| formula | space group | method | remark | result |
|---|---|---|---|---|
| Pa₃AcCs₄O₁₂ | Im-3m | r²SCAN | - | total spin moment per formula unit 1.43 μB |
| TaAsTe | Immm | r²SCAN | - | magnetic moment per formula unit 0.00 μB |
| MoTe₂ | P-3m1 | vdW-DF3-opt2 | - | total spin moment per formula unit 0.00 μB |
| AlInNi₁₅Si₇O₃₂ | Cm | r2SCAN+U | - | total magnetic moment 0.00 μB/formula unit |
| FeLiP | P4/nmm | r²SCAN | - | magnetic moment per formula unit 0.00 μB |
| ScHf₄O₁₀H | Pca2₁ | r²SCAN | - | total spin moment 0.00 μB/formula unit |
| H₄CoNBr₃ | P6₃ | r2SCAN-L | another spin order may be lower | total magnetic moment 3.00 μB per formula unit |
| CdCaGe₂N₄ | Pc | r2SCAN+rVV10 | - | magnetic moment per formula unit 0.00 μB |